DFT results

Hf6Tl3C4 in P-6m2
functional: r²SCAN
net spin moment: 0.00 μB per atom